First-principles data

FeZrBC [P4/nmm, no. 129] was studied in r2SCAN, where its ΔEf equals -0.6 eV/atom.
Within r2SCAN+rVV10, a random solid solution of PbxMg1−xSe (x = 0.378) [Fm-3m, no. 225] is found to have a ΔEf of -1.1 eV/atom.
PuCa5Te6 [C2/m, no. 12] was studied in r2SCAN+rVV10, where its ΔEf equals -1.8 eV/atom.
ordered Ba1.5Sr0.5N2Br [P1, no. 1] was studied in r2SCAN-L, where its ΔEf equals -1.3 eV/atom.
BiIn2Au2 [P3m1, no. 156] was studied in LDA (remark: doubtful: it includes the strain energy of another functional's geometry), where its ΔEf equals 0.1 eV/atom.
Within r2SCAN, ZrNiIn [P-62m] is found to have a ΔEf of -0.5 eV/atom.
V3Ta2Si4 [P21/c, no. 14] was studied in r2SCAN, where its ΔEf equals -0.6 eV/atom.
Y2Pt [Cmc21] was studied in r2SCAN, where its ΔEf equals -0.9 eV/atom.
InAl4NAs4 [Imm2, no. 44] was studied in MACE-MPA-0 (machine-learned potential), where its ΔEf equals -0.4 eV/atom.
CuIn4AlSe8 [P-42m] was studied in r2SCAN+rVV10, where its ΔEf equals -0.7 eV/atom.
C4H22Cl3O10Pr [P-1] was studied in r2SCAN+rVV10, where its ΔEf equals -1.0 eV/atom.
AgCuSiTe3 [Cc] was studied in r2SCAN+rVV10, where its ΔEf equals -0.1 eV/atom.
Within r2SCAN, Zn4Ca3Si4 [Immm, no. 71] is found to have a ΔEf of -0.4 eV/atom.
MgAgLa2 [Amm2, no. 38] was studied in vdW-DF (remark: doubtful: it relaxed to a cell whose proportions differ from the given one's by over 8%), where its ΔEf equals -0.1 eV/atom.
Within r2SCAN+U, Fe5O3F7 [P1] is found to have a ΔEf of -2.2 eV/atom.
Pd2Ni3In3 [P-62m] was studied in rev-vdW-DF2 (remark: doubtful: it includes the strain energy of another functional's geometry), where its ΔEf equals -0.1 eV/atom.